r2SCAN meta-GGA run on trigonal Nb3V8S21 (P-3, No. 147) finished: conventional cell volume = 1222 Å³, number of atoms in the cell = 64
HSE06 hybrid DFT run on Hg8S6TeSe (Pm) finished: conventional cell volume = 438.8 Å³, number of formula units Z = 1
r2SCAN+rVV10 run on monoclinic Rb2Li2HfSe4 (C2/m, No. 12) finished: conventional cell volume = 451.4 Å³, number of formula units Z = 2, volume per atom = 25.08 Å³
DFT (PBE) run on trigonal cadmium metaarsenate (P-31m, No. 162) finished: conventional cell volume (Z = 1) = 104.9 Å³
DFT (PBEsol) run on In2GaAsP2 (I-4m2) finished: conventional cell volume = 292.7 Å³, number of atoms in the cell = 12, volume per atom = 24.39 Å³
DFT (PBE) run on V2(BO3)(CO3) (R32) finished: conventional cell volume (hexagonal axes) = 286.2 Å³, number of atoms in the cell = 30, volume per atom = 9.540 Å³
r2SCAN meta-GGA run on tetragonal Hf3RhZn2 (P4/mmm, No. 123) finished: conventional cell volume (6 atoms) = 105.1 Å³
DFT-LDA run on tetragonal CaMnPb (P4/nmm, No. 129) (remark: not the ground state) finished: conventional cell volume = 143.4 Å³, number of atoms in the cell = 6
r2SCAN meta-GGA run on trigonal NaCaYF6 (P3, No. 143) finished: conventional cell volume = 108.8 Å³, number of formula units Z = 1
r2SCAN meta-GGA run on monoclinic germanium(IV) oxide (C2, No. 5) finished: conventional cell volume (24 atoms) = 388.6 Å³
r2SCAN meta-GGA run on orthorhombic NbNiB (Pnma, No. 62) finished: conventional cell volume (12 atoms) = 131.3 Å³
HSE06+D3 run on orthorhombic AsSeO4F3 (P2_12_12_1, No. 19) finished: conventional cell volume = 491.8 Å³, number of formula units Z = 4, volume per atom = 13.66 Å³
r2SCAN+D3(BJ) run on NbW2S5Te (Cm) finished: conventional cell volume = 355.3 Å³, number of atoms in the cell = 18
r2SCAN meta-GGA run on rhombohedral YBS3 (R-3c, No. 167) finished: conventional cell volume (hexagonal axes, 30 atoms) = 661.5 Å³
PET-MAD-S 1.6 (machine-learned potential) run on tetragonal La2Pd3IrGa4 (P4mm, No. 99) finished: conventional cell volume = 194.1 Å³, number of atoms in the cell = 10, volume per atom = 19.41 Å³
DFT (PBE) run on orthorhombic Ni2CuAl3 (Cmmm, No. 65) finished: conventional cell volume = 150.0 Å³, number of formula units Z = 2, volume per atom = 12.50 Å³
HSE06 hybrid DFT run on hexagonal Al4SiC4 finished: conventional cell volume = 200.6 Å³, number of atoms in the cell = 18
r2SCAN meta-GGA run on PbBr2 (P42/mnm) finished: conventional cell volume = 231.6 Å³, number of formula units Z = 2
DFT (PBEsol) run on monoclinic YSc2In3Se6 (C2/m, No. 12) finished: conventional cell volume = 604.8 Å³, number of atoms in the cell = 24
r2SCAN+rVV10 run on GeO (Pca21) finished: conventional cell volume (Z = 4) = 126.2 Å³
r2SCAN meta-GGA run on orthorhombic NiCu3Al2 (Cmmm, No. 65) finished: conventional cell volume = 145.1 Å³, number of formula units Z = 2
DFT (PBE) run on PbF2 (Fm-3m) finished: conventional cell volume (12 atoms) = 215.4 Å³
r2SCAN+U run on triclinic Li4WO5 (P-1, No. 2) finished: conventional cell volume = 177.2 Å³, number of formula units Z = 2, volume per atom = 8.860 Å³
r2SCAN meta-GGA run on cubic Ca4Sb6O19 (I23, No. 197) finished: conventional cell volume = 790.0 Å³, number of atoms in the cell = 58, volume per atom = 13.62 Å³
WC run on rock-salt TiC (Fm-3m) finished: conventional cell volume = 79.54 Å³, number of atoms in the cell = 8
rev-vdW-DF2 run on triclinic GeBr5Cl (P1, No. 1) finished: conventional cell volume = 236.3 Å³, number of atoms in the cell = 7
r2SCAN+rVV10 run on Na2PdP2O7 (Imm2) finished: conventional cell volume (Z = 2) = 294.7 Å³
HISS run on tetragonal WCoAl5 (P4/mmm, No. 123) finished: conventional cell volume (7 atoms) = 101.5 Å³, volume per atom = 14.50 Å³
DFT (PBEsol) run on InB6As3Sb4 (R3m) finished: conventional cell volume (hexagonal axes, Z = 3) = 754.2 Å³
AM05 run on tetragonal ZnLuAlSe4 (I-4, No. 82) finished: conventional cell volume = 374.3 Å³, number of atoms in the cell = 14, volume per atom = 26.74 Å³
r2SCAN meta-GGA run on orthorhombic LaGe3N5 (P2_12_12_1, No. 19) finished: conventional cell volume (Z = 4) = 485.3 Å³, volume per atom = 13.48 Å³
SevenNet-l3i5 (machine-learned potential) run on orthorhombic K3Cl2Br (Immm, No. 71) finished: conventional cell volume = 412.0 Å³, number of atoms in the cell = 12